Simulation summary

Formula  Symmetry  System  Method  Inserted Li per f.u.
Gd2CrO6  I-42m  -  the filling of voids (a learned potential's choice of filling)  1
cubic strontium cobaltite  -  element: Li  the filling of voids (a learned potential's choice of filling)  1